Crystal; Symmetry; System; Method; Result
Ta2NbSe2S4; No. 156; -; r²SCAN+rVV10; band centre from the Fermi level (filled shells, S 3p) -3.39 eV
lithium lanthanum nickel germanide LiLa2Ni4Ge3; No. 115; (112) facet; the study of adsorption in HSE06+D4 (starting from r²SCAN's structures); adsorption energy of CO by HSE06+D4 -1.887 eV